Within DFT-r2SCAN, tetragonal Al3 Li4 Zn1 (P-4m2) is found to have a width of hyperbolic range of 0.00 eV and a mean interband ε2 from 800 to 2500 nm of 15.

Sr2AgGa2 (C2/m) was studied in DFT-r2SCAN, where its width of hyperbolic range equals 0.00 eV and its mean interband ε2 from 800 to 2500 nm equals 31.

tetragonal Ga7 Ni1 Sr2 (P-4m2) was studied in DFT-r2SCAN, where its width of hyperbolic range equals 0.00 eV and its mean interband ε2 from 800 to 2500 nm equals 26.

Within DFT-r2SCAN, monoclinic Ca2 Cu2 Sn3 (C2/m) is found to have a width of hyperbolic range of 0.00 eV and a mean interband ε2 from 800 to 2500 nm of 36.

hexagonal B2 Ca1 Ru3 (P6/mmm) was studied in DFT-r2SCAN, where its width of hyperbolic range equals 0.00 eV and its mean interband ε2 from 800 to 2500 nm equals 41.

hexagonal Au1 Y1 Zn4 (P-6m2) was studied in DFT-r2SCAN, where its width of hyperbolic range equals 0.00 eV and its mean interband ε2 from 800 to 2500 nm equals 40.

Within DFT-r2SCAN, tetragonal Ga5 Yb1 (I4/mmm) is found to have a width of hyperbolic range of 0.00 eV and a mean interband ε2 from 800 to 2500 nm of 41.

Within DFT-r2SCAN, orthorhombic ordered SrGa0.25Al0.75 (Pmm2) is found to have a width of hyperbolic range of 0.00 eV and a mean interband ε2 from 800 to 2500 nm of 19.

tetragonal Au2 Ni1 Ta1 (P4mm) was studied in DFT-r2SCAN, where its width of hyperbolic range equals 0.00 eV and its mean interband ε2 from 800 to 2500 nm equals 45.

orthorhombic ordered Ta0.5Nb0.5WS4 (Pmm2) was studied in r²SCAN+rVV10, where its width of hyperbolic range equals 0.39 eV and its mean interband ε2 from 800 to 2500 nm equals 5.9.

Within DFT-r2SCAN, orthorhombic Ca1 Cu4 Y1 (Imm2) is found to have a width of hyperbolic range of 0.00 eV and a mean interband ε2 from 800 to 2500 nm of 38.

Within DFT-r2SCAN, monoclinic Cu5 Nb1 Ni6 (P2/m) is found to have a width of hyperbolic range of 0.00 eV and a mean interband ε2 from 800 to 2500 nm of 60.

rhombohedral Al2 Mg1 Mn1 Pt4 (R-3m) was studied in DFT-r2SCAN, where its width of hyperbolic range equals 0.00 eV and its mean interband ε2 from 800 to 2500 nm equals 18.

Within DFT-r2SCAN, tetragonal Ni5 Sc4 Zn1 (P4/mmm) is found to have a width of hyperbolic range of 0.00 eV and a mean interband ε2 from 800 to 2500 nm of 25.

monoclinic Ca1 Ga7 (C2/m) was studied in DFT-r2SCAN, where its width of hyperbolic range equals 0.00 eV and its mean interband ε2 from 800 to 2500 nm equals 63.

Within DFT-r2SCAN, hexagonal Ca2 La1 Si6 (P6/mmm) is found to have a width of hyperbolic range of 0.00 eV and a mean interband ε2 from 800 to 2500 nm of 46.

Within DFT-r2SCAN, orthorhombic Mo6 Nb2 Ta1 W3 (Immm) is found to have a width of hyperbolic range of 0.00 eV and a mean interband ε2 from 800 to 2500 nm of 35.

Within DFT-r2SCAN, rhombohedral Au2 Ni1 Sn4 (R-3m) is found to have a width of hyperbolic range of 0.00 eV and a mean interband ε2 from 800 to 2500 nm of 51.

Within DFT-r2SCAN, tetragonal Ga4 La2 Pt3 Zn1 (P-4m2) is found to have a width of hyperbolic range of 0.00 eV and a mean interband ε2 from 800 to 2500 nm of 35.

Within DFT-r2SCAN, Zr8C3Sb2N3 (P-3m1) is found to have a width of hyperbolic range of 0.00 eV and a mean interband ε2 from 800 to 2500 nm of 43.

tetragonal Ca2 Ga3 Pt4 Y1 (P-4m2) was studied in DFT-r2SCAN, where its width of hyperbolic range equals 0.00 eV and its mean interband ε2 from 800 to 2500 nm equals 41.

Within r²SCAN+rVV10, orthorhombic Au2 Ba6 Zn1 (Fmmm) is found to have a width of hyperbolic range of 0.00 eV and a mean interband ε2 from 800 to 2500 nm of 22.

Within DFT-r2SCAN, monoclinic Al1 Zn3 (C2/m) is found to have a width of hyperbolic range of 0.00 eV and a mean interband ε2 from 800 to 2500 nm of 50.

rhombohedral B1 P4 Rh10 (R-3m) was studied in DFT-r2SCAN, where its width of hyperbolic range equals 0.00 eV and its mean interband ε2 from 800 to 2500 nm equals 36.

orthorhombic Cu3 Ga1 Y2 (Fmmm) was studied in DFT-r2SCAN, where its width of hyperbolic range equals 0.00 eV and its mean interband ε2 from 800 to 2500 nm equals 44.

Within DFT-r2SCAN, orthorhombic Au4 Sr2 Zn5 (Fmmm) is found to have a width of hyperbolic range of 0.00 eV and a mean interband ε2 from 800 to 2500 nm of 42.

Within DFT-r2SCAN, hexagonal As2 Er2 Ni1 (P63/mmc) is found to have a width of hyperbolic range of 0.14 eV and a mean interband ε2 from 800 to 2500 nm of 14.

Within r²SCAN+rVV10, monoclinic As3 La6 S2 Te1 (C2/m) is found to have a width of hyperbolic range of 0.00 eV and a mean interband ε2 from 800 to 2500 nm of 1.3.

Within r²SCAN+rVV10, Y4ScTe5 (I4/m) is found to have a width of hyperbolic range of 0.00 eV and a mean interband ε2 from 800 to 2500 nm of 7.7.

hexagonal Mg3 Sc1 (P63/mmc) was studied in DFT-r2SCAN, where its width of hyperbolic range equals 0.00 eV and its mean interband ε2 from 800 to 2500 nm equals 38.

Within DFT-r2SCAN, monoclinic Ag1 La1 Zn1 (C2/m) is found to have a width of hyperbolic range of 0.00 eV and a mean interband ε2 from 800 to 2500 nm of 47.

orthorhombic Ga9 Ir2 Sr3 (Immm) was studied in DFT-r2SCAN, where its width of hyperbolic range equals 0.00 eV and its mean interband ε2 from 800 to 2500 nm equals 33.